{"formula": "intermetallic Ti2Nb", "sg": "P-3m1, no. 164", "xc": "r2SCAN", "theoretical band gap [eV]": 0.0, "observed": "Ti2Nb (phase not stated): band gap = 0 eV (a metal, no gap)"}
{"formula": "corundum-type V2O3", "sg": "R-3c", "case": "+3% uniaxial strain along [11-20]", "xc": "HSE06", "remark": "doubtful", "theoretical band gap [eV]": 0.8, "observed": "unstrained V2O3 (phase not stated): band gap = 0.6 eV (approximate, insulating phase below about 150 K)"}
{"formula": "NbRuP (niobium ruthenium phosphide)", "sg": "Pnma, no. 62", "xc": "r2SCAN+SOC", "theoretical band gap [eV]": 0.0}
{"formula": "Zn4S2SeTe", "sg": "Pm, no. 6", "case": "-0.8% axial strain in the [100] direction", "xc": "HSE06", "theoretical band gap [eV]": 2.0}
{"formula": "YFe2Co2B", "sg": "Cmm2", "xc": "r2SCAN", "theoretical band gap [eV]": 0.0}
{"formula": "SmTlSe2 (samarium thallium selenide)", "sg": "R-3m, no. 166", "case": "(11-20) surface, slab thickness = 4.2 Å", "xc": "HSE06", "remark": "doubtful", "theoretical band gap [eV]": 1.2}
{"formula": "Ba3SrMg3", "sg": "Cmmm", "xc": "r2SCAN", "theoretical band gap [eV]": 0.0}
{"formula": "ScInAlGaN4", "sg": "Cm, no. 8", "xc": "HSE12s", "theoretical band gap [eV]": 3.3}
{"formula": "Cs2RhBr6 (cesium rhodium bromide)", "sg": "Fm-3m, no. 225", "xc": "HSE06", "theoretical band gap [eV]": 0.9}
{"formula": "D019 Ti3Al", "case": "+0.5% biaxial strain parallel to (11-20)", "xc": "r2SCAN+D3(BJ)-ATM", "theoretical band gap [eV]": 0.0, "observed": "unstrained Ti3Al (P63/mmc): band gap = 0 eV (metallic, no gap)"}
{"formula": "Cu2SnO3 (copper tin oxide)", "sg": "Imm2, no. 44", "xc": "HSE06", "theoretical band gap [eV]": 0.0}
{"formula": "alpha-B", "case": "+1.6% biaxial strain parallel to (11-20)", "xc": "GLLB-SC", "theoretical band gap [eV]": 1.8, "observed": "unstrained B (β-rhombohedral, R-3m): band gap = 1.45 eV (indirect interband, 10B enriched, extrapolated to 0 K)"}
{"formula": "Zn3BeTe4 (zinc beryllium telluride)", "sg": "P-43m, no. 215", "xc": "an optimally tuned hybrid with spin-orbit coupling", "theoretical band gap [eV]": 2.9}
{"formula": "tetragonal YNbO4", "sg": "I41/a", "xc": "HSE06", "theoretical band gap [eV]": 5.5, "observed": "YNbO4 (C2/c): optical gap = 4.3 eV (luminescence excitation spectrum)"}
{"formula": "Gd4B2N5", "sg": "C2/m", "xc": "r2SCAN", "theoretical band gap [eV]": 0.0}
{"formula": "intermetallic SrCaLa2Rh", "sg": "P4/mmm, no. 123", "xc": "r2SCAN+SOC", "theoretical band gap [eV]": 0.0}
{"formula": "In3GaN4 (indium gallium nitride)", "sg": "Cm, no. 8", "xc": "GW (G₀W₀@r2SCAN)", "theoretical band gap [eV]": 0.8}
{"formula": "Pb2TeBr2", "sg": "P-3m1, no. 164", "xc": "r2SCAN+rVV10", "theoretical band gap [eV]": 2.0}
{"formula": "Cs2AgAuCl6 (cesium silver gold chloride)", "sg": "I4/mmm, no. 139", "case": "+0.8% axial strain in the [001] direction", "xc": "B3LYP", "theoretical band gap [eV]": 1.5}
{"formula": "Cs4AuCuAs2 (cesium gold copper arsenide)", "sg": "C2/m, no. 12", "xc": "HISS", "theoretical band gap [eV]": 1.7}
{"formula": "Mg2CdZnSe4 (magnesium cadmium zinc selenide)", "sg": "R3m, no. 160", "case": "in the Mg2CdZnS4 lattice", "xc": "MS0", "theoretical band gap [eV]": 2.1}
{"formula": "Mg3HgTe4 (magnesium mercury telluride)", "sg": "P-43m, no. 215", "xc": "TASK", "theoretical band gap [eV]": 1.9}
{"formula": "cubic AlN", "sg": "F-43m, no. 216", "case": "-2% axial strain in the [110] direction", "xc": "HSEsol", "theoretical band gap [eV]": 4.3, "observed": "unstrained AlN (zincblende, F-43m): band gap = 5.34 eV"}
{"formula": "BaLaON", "sg": "Pca21", "xc": "HSE06", "theoretical band gap [eV]": 2.1}